Simulation summary

Crystal & Space group & Theory & Unit cell volume (hexagonal axes) [Å³] & Number of atoms in the cell \\
\hline
In$_{4}$C$_{3}$ & R$\bar{3}$m, #166 & r²SCAN+D3(BJ)-ATM & 352.9 & 21 \\